{"compound": "AgNO3", "space_group": "R-3c", "method": "DFT (r2SCAN)", "cell volume (hexagonal axes, Z = 6) [Å³]": 389.7}
{"compound": "Lu4P3Bi", "space_group": "Pm-3m", "method": "SOGGA11", "unit cell volume [Å³]": 193.8, "number of atoms in the cell": 8}